We ran DFT-r2SCAN on Nb8RhSi2Sb4 (I-42m, no. 121) and found that its electric field gradient (EFG) Vzz at silicon nuclei is 3.60 ×10²¹ V/m², its electric field gradient asymmetry η at the silicon nucleus is 0.21, its electric field gradient (EFG) Vzz at antimony nuclei is 6.78 ×10²¹ V/m², its electric field gradient asymmetry η at the antimony nucleus is 0.44, its Sb quadrupolar coupling constant CQ (absolute value) is 89.0 MHz and its maximum antimony nuclear quadrupole resonance (NQR) frequency is 25.8 MHz. We ran DFT-HSE06 on the (11-20) surface of Zr2TaSiC4 (P3m1) (5.1 Å film) and found that its calculated energy gap is 0.0 eV. We ran DFT-r2SCAN on HfMn4P2 (P4_2/mnm, no. 136) and found that its electric field gradient (EFG) Vzz at hafnium nuclei is 4.57 ×10²¹ V/m², its electric field gradient asymmetry η at the hafnium nucleus is 0.16, its Hf quadrupolar coupling constant CQ (absolute value) is 372 MHz, its maximum hafnium nuclear quadrupole resonance (NQR) frequency is 79.5 MHz, its electric field gradient (EFG) Vzz at manganese nuclei is -3.29 ×10²¹ V/m² and its electric field gradient asymmetry η at the manganese nucleus is 0.16. We ran r²SCAN+rVV10 on RuAl(110)/MnP-structured NiGe(011) (remark: this method failed its lab check) and found that its W_sep is 3.04 J m⁻², its work of adhesion (capped at twice the metal surface energy) is 3.04 J m⁻² and its Young–Dupré contact angle is 83 °. When Ba2HfO2S2 (I4/mmm, no. 139) is calculated with DFT-r2SCAN, the mn* parallel to the (001) plane is 0.92 m_0 and the me*[001] is 0.55 m_0. When HfMoNb (P3m1, no. 156) is calculated with MS2 (remark: doubtful: it includes the strain energy of another functional's geometry), the ΔE (vs. P4/nmm phase) is 34.19 meV per atom. When Hf2Fe5GeB2 (P4/mbm, no. 127) is calculated with DFT-r2SCAN, the dNN(Fe–B) is 2.13 angstrom, the dNN(Hf–B) is 2.48 angstrom and the dNN(Fe–Ge) is 2.53 angstrom. We ran DFT-r2SCAN on Sc4Pt2CuAu (R-3m, no. 166) and found that its CIELAB lightness L* is 69, its CIELAB a* is 10, its b* value is 25 and its C*ab is 27. We ran DFT-r2SCAN on TaNb4Mo5 (P4/mmm) (remark: metallic, and in good metals electrons carry most of the heat) and found that its bulk modulus divided by modulus of rigidity is 2.94, its vl is 5.71 km/s, its transverse sound velocity is 2.76 km/s, its mean acoustic wave velocity is 3.10 km/s, its ΘD is 362 K and its glass limit of κ_lat is 0.96 W/m·K. We ran DFT-r2SCAN on KScSeS (R3m, no. 160) (absolute temperature 600 K) and found that its third- to second-order force ratio F3/F2 in percent at classical thermal displacements is 27, its 4ph percentage of the scattering rate of heat-carrying modes is 13 and its coherences' conductivity κC as a percentage of total lattice thermal conductivity is 8. We ran DFT-r2SCAN on SrRhPdAs2 (I-4m2, no. 119) and found that its electron occupation of the 4p subshell per arsenic atom is 3.7 and its band center ε_4p − EF of occupied As states is -4.11 eV. When AgMgF4 (P2_1/c, no. 14) is calculated with DFT-r2SCAN, the ΔEf is -2.5 eV per atom. We ran r²SCAN+U and HSE06 on V3O7 (C2/c, no. 15) and found that its static εr is 15. When MnB2O4 (Pbcn) is calculated with r²SCAN+U+rVV10, the incompressibility is 84 GPa. We ran DFT-r2SCAN on IrIn2 (C2/m, no. 12) (+4.5% biaxial strain parallel to (001), zero out-of-plane strain) and found that its electronic DOS in a window of about ±0.2 eV centered on the Fermi energy is 0.480 states/eV per atom, its strain energy is 52.84 meV per atom and its half-trace of the in-plane stress tensor (compression negative) is 7.989 GPa. We ran r²SCAN with HSE06 band edges on N on In's site in wurtzite InN (P63mc) (in equilibrium with the phases into which the crystal would decompose) and found that its defect formation energy ΔHD,q (q = +1, EF = EV) is 5.89 eV. When Tb_Ca in orthorhombic CaSiN2 (Wyckoff position 8c at (0.15, 0.23, 0.19)) is calculated with r²SCAN with HSE06 band edges (remark: further charges may be stable; 4f levels left out), the (0/+1) donor level above the valence band is 3.87 eV and the (0/+1) donor level below the conduction band is 0.88 eV. When a 2D sheet of CaGe2As2 (R-3m, no. 166) (3L) is calculated with rVV10, the energy of cleavage is 0.8 J m⁻². When Ba2ScTaS6 (P2_1/c, no. 14) is calculated with HSE06 with spin–orbit coupling, the ratio of electrical conductivity to relaxation time at 900 K without doping is 0.0018 ×10¹⁸ per Ω m s. When Sr2NpN3 (Cmc2_1, no. 36) is calculated with DFT-r2SCAN, the distance to the convex hull is 26 meV per atom, the crystal binding energy relative to isolated atoms is 4.97 eV per atom, the ρ_calc is 7.20 g cm⁻³ and the formation energy with SOC is -1.264 eV per atom. When valence-band holes in BaPt (P6_3/mmc, no. 194) is calculated with HSE06 with spin–orbit coupling, the Seebeck coefficient at 900 K and a carrier concentration of 1e+18 cm⁻³ is -21 uV/K, the Seebeck coefficient at 900 K and a carrier concentration of 1e+19 cm⁻³ is -21 uV/K, the Seebeck coefficient at 900 K and a carrier concentration of 1e+20 cm⁻³ is -16 uV/K and the Seebeck coefficient at 900 K and a carrier concentration of 1e+21 cm⁻³ is 37 uV/K. When PrOF (R-3m) is calculated with DFT-HSE06 (remark: 4f levels left out), the calculated energy gap is 5.9 eV. We ran r²SCAN+rVV10 on Sr2ZnBiAs (Cmc2_1, no. 36) and found that its mean on-site interatomic force constant (IFC) for Sr is 61 N/m, its mean on-site interatomic force constant (IFC) for Zn is 85 N/m, its mean on-site interatomic force constant (IFC) for Bi is 86 N/m and its mean on-site interatomic force constant (IFC) for As is 94 N/m. We ran DFT-PBEsol on VCoGe (P6_3/mmc, no. 194) and found that its calculated energy gap is 0.0 eV.